## MgAuZn$_2$ in I$\bar{4}$m2
DFT (r2SCAN) results
σ$_{abs}$/V for a small spherical nanoparticle in water at λ = 400–700 nm: 8.0 μm²/μm³
σ$_{abs}$/V for a small spherical nanoparticle in water at λ = 700–1350 nm: 1.9 μm²/μm³

## bismuth thiophosphate in Ibca, point defect Sn$_{\mathrm{Bi}}$, 8e Wyckoff site, (x, y, z) = (0, 0.25, 0.11)
r2SCAN+rVV10 with HSE06 band edges results
spectral width of the emission at room temperature (e⁻ capture, initial q = 0): 0.44 eV